DFT results

r²SCAN predicts that hexagonal ZnPd2Y in P63/mmc has a reflectance at a wavelength of 450 nm of 43 %, a reflectance at a wavelength of 550 nm of 45 %, a reflectance at a wavelength of 633 nm of 56 % and a reflectance at a wavelength of 650 nm of 59 %. r2SCAN+U predicts that K2NiRhF6 in I4/mmm has an average net Bader charge per K atom of 0.90 e, an average net Bader charge per Ni atom of 1.49 e, an average net Bader charge per Rh atom of 1.27 e and an average net Bader charge per F atom of -0.76 e. r²SCAN predicts that monoclinic ScSi2 in C2/m has a reflectance at a wavelength of 450 nm of 50 %, a reflectance at a wavelength of 550 nm of 52 %, a reflectance at a wavelength of 633 nm of 53 % and a reflectance at a wavelength of 650 nm of 53 %. r2SCAN+U+rVV10 predicts that K3CaCr2Cl9 in P-3m1 has an average net Bader charge per K atom of 0.90 e, an average net Bader charge per Ca atom of 1.56 e, an average net Bader charge per Cr atom of 1.39 e and an average net Bader charge per Cl atom of -0.78 e.